Calculated properties

* pyrite-type SiP2, dilute P-site B: DFT (r2SCAN) (remark: with a chemical potential of -0.07 eV for the replaced atom) solution energy E_sol (elemental solute reference) 1.74 eV
* tau-Co23B6, S as a dilute alloying solute: DFT (r2SCAN) (remark: it replaces B; with a chemical potential of -0.57 eV for the replaced atom) solution energy E_sol (elemental solute reference) -0.06 eV
* insizwaite (PtBi2), Si as a dilute alloying solute: r2SCAN+rVV10 (remark: it replaces Bi; with a chemical potential of -0.26 eV for the replaced atom) solution energy E_sol (elemental solute reference) 0.13 eV
* tetragonal Nb5Ge3, Y as a dilute alloying solute: DFT (r2SCAN) (remark: it replaces Nb; with a chemical potential of -0.75 eV for the replaced atom) solution energy E_sol (elemental solute reference) -0.29 eV
* ordered Hf0.125Ti0.875N [Fm-3m], V as a dilute alloying solute: DFT (r2SCAN) (remark: it replaces Hf; with a chemical potential of -2.08 eV for the replaced atom) solution energy E_sol (elemental solute reference) -1.12 eV
* CrB-type NiB, dilute B-site O: DFT (r2SCAN) (remark: with a chemical potential of 0.0 eV for the replaced atom) solution energy E_sol (elemental solute reference) 0.46 eV
* ScHf4N5 [I4/m], Si as a dilute alloying solute: DFT (r2SCAN) (remark: it replaces N; with a chemical potential of -3.46 eV for the replaced atom) solution energy E_sol (elemental solute reference) 2.62 eV
* ZrAl8C7 [R-3m], Sb as a dilute alloying solute: DFT (r2SCAN) (remark: it replaces Al; with a chemical potential of -0.39 eV for the replaced atom) solution energy E_sol (elemental solute reference) 2.23 eV
* Sc3GaN [Pm-3m], dilute Hf solute: DFT (r2SCAN) (remark: it replaces Sc; with a chemical potential of -0.72 eV for the replaced atom) solution energy E_sol (elemental solute reference) -0.03 eV
* Ba2IrO4 [I4/mmm], Hf as a dilute alloying solute: DFT (r2SCAN) (remark: it replaces Ir; with a chemical potential of -0.37 eV for the replaced atom) solution energy E_sol (elemental solute reference) -9.81 eV
* SnGe3 [P-4m2], dilute P solute: DFT (r2SCAN) (remark: it replaces Ge; with a chemical potential of 0.0 eV for the replaced atom) solution energy E_sol (elemental solute reference) 0.37 eV
* NiPdGe [P4/nmm], V as a dilute alloying solute: DFT (r2SCAN) (remark: it replaces Pd; with a chemical potential of -0.78 eV for the replaced atom) solution energy E_sol (elemental solute reference) 0.13 eV